Calculated properties

Formula & Symmetry & Method & Result \\
\hline
Cs$_{3}$H$_{7}$Pd & P4/mbm & r²SCAN & cell volume V 439.3 Å³; number of formula units Z 2 \\
HfNb3N4 & Pm-3m & MACE-MPA-0 (machine-learned potential) & cell volume V (8 atoms) 89.76 Å³ \\
GaMgZn & P6$_{3}$mc & GGA-PBEsol & cell volume V 103.7 Å³; number of atoms in the cell 6 \\
NbV$_{4}$W & F-43m & MACE-MPA-0 (machine-learned potential) & cell volume V (24 atoms) 355.6 Å³ \\
D023 Al$_{3}$Ti & - & r²SCAN & cell volume V 248.8 Å³; number of formula units Z 4; volume per atom 15.55 Å³ \\
TiSiC2 & P-4m2 & DFT-LDA & cell volume V (Z = 1) 45.60 Å³ \\
CaCr$_{2}$O$_{4}$ & Pmma & r2SCAN+U & cell volume V (28 atoms) 327.0 Å³ \\
NaCa2N & P63/mmc & DFT-LDA & cell volume V (8 atoms) 197.6 Å³; volume per atom 24.70 Å³ \\
O$_{24}$Ra$_{8}$Ti$_{7}$Zr & I4mm & r²SCAN & cell volume V (80 atoms) 1120 Å³; volume per atom 14.00 Å³ \\
AgAlSe$_{2}$ & P-4m2 & ωB97X & cell volume V (Z = 1) 100.4 Å³ \\
CTi$_{3}$ & Immm & r²SCAN & cell volume V 116.8 Å³; number of formula units Z 2 \\
CuS$_{3}$SnY & P2$_{1}$/m & PET-MAD-S 1.6 (machine-learned potential) & cell volume V (Z = 2) 265.5 Å³ \\
BaO$_{3}$Pd & P6$_{3}$mc & MACE-MPA-0 (machine-learned potential) & cell volume V 159.0 Å³; number of formula units Z 2 \\
Mg$_{2}$Na$_{3}$NpO$_{6}$ & C2/m & r²SCAN & cell volume V 283.0 Å³; number of atoms in the cell 24; volume per atom 11.79 Å³ \\
IrPdTi$_{6}$ & I4/mmm & MS-B86bl & cell volume V 257.4 Å³; number of atoms in the cell 16; volume per atom 16.09 Å³ \\
wurtzite GaSb & - & GGA-PBE & cell volume V (Z = 2) 119.9 Å³ \\
GeMgO$_{3}$ & I4/mcm & SevenNet-l3i5 (machine-learned potential) & cell volume V (Z = 4) 198.0 Å³; volume per atom 9.901 Å³ \\
Br$_{2}$CdCl$_{4}$ & P2/m & GGA-PBE & cell volume V 231.7 Å³; number of atoms in the cell 7 \\
As$_{4}$Ru & P-1 & r2SCAN+rVV10 & cell volume V 282.9 Å³; number of formula units Z 3 \\
Ba2FeNbO6 & P4/mmm & r²SCAN & cell volume V 134.5 Å³; number of atoms in the cell 10 \\
GeN$_{2}$OSi & P2$_{1}$ & SevenNet-0 (machine-learned potential) & cell volume V 132.1 Å³; number of formula units Z 2 \\
AuCd-type MoPt & - & DFT-LDA & cell volume V 58.72 Å³; number of formula units Z 2 \\
Ag$_{2}$Al$_{3}$Co & P4/mmm & PET-OMat-S (machine-learned potential) & cell volume V (Z = 1) 90.10 Å³ \\
AsTe2 & P-3m1 & r²SCAN & cell volume V (Z = 1) 83.88 Å³; volume per atom 27.96 Å³ \\
Ce$_{3}$GaO & Pm-3m & MACE-MPA-0 (machine-learned potential) & cell volume V (5 atoms) 114.2 Å³ \\
TiGe2O6 & P42/mnm & HSEsol & cell volume V (Z = 2) 169.9 Å³; volume per atom 9.440 Å³ \\
cubic F$_{3}$MgRb & - & WC & cell volume V (5 atoms) 67.39 Å³ \\
BiO$_{5}$PbV & C2/m & r²SCAN & cell volume V 487.7 Å³; number of atoms in the cell 32 \\
NTiW$_{2}$ & P4/nmm & HSEsol & cell volume V 101.0 Å³; number of atoms in the cell 8 \\
Li16Nb2P8O & R-3 & MACE-MPA-0 (machine-learned potential) & cell volume V (hexagonal axes) 1300 Å³; number of atoms in the cell 81 \\
SrMnO2 & P63mc & r2SCAN+U & cell volume V 125.4 Å³; number of atoms in the cell 8 \\
S$_{3}$SeTeZn$_{5}$ & R3m & HSE & cell volume V (hexagonal axes) 668.6 Å³; number of formula units Z 3 \\